DFT results

Within r²SCAN+rVV10, YOI (P4/nmm) is found to have a conventional cell volume of 141.5 Å³, a number of atoms in the cell of 6 and a volume per atom of 23.58 Å³. Within vdW-DF2, V3NbC4 (Pmmm) is found to have a conventional cell volume of 81.47 Å³, a number of atoms in the cell of 8 and a volume per atom of 10.18 Å³. Within r²SCAN, silicon dioxide (SiO2) (P21/c) is found to have a conventional cell volume (Z = 16) of 616.0 Å³ and a volume per atom of 12.83 Å³. Within PBEsol, CuTl5 (P4/mmm) is found to have a conventional cell volume of 150.3 Å³ and a number of formula units Z of 1. CuAuF4 (C2/m) was studied in r²SCAN+D3(BJ), where its conventional cell volume equals 160.0 Å³ and its number of atoms in the cell equals 12. tetra-auricupride (CuAu) was studied in r²SCAN+SOC, where its conventional cell volume equals 28.87 Å³ and its number of formula units Z equals 1. ZnLa2RaO5 (I4/mcm) was studied in r²SCAN, where its conventional cell volume equals 564.5 Å³ and its number of atoms in the cell equals 36. Th7Ge2S6 (Fm-3m) was studied in r²SCAN, where its conventional cell volume (Z = 4) equals 1584 Å³ and its volume per atom equals 26.40 Å³.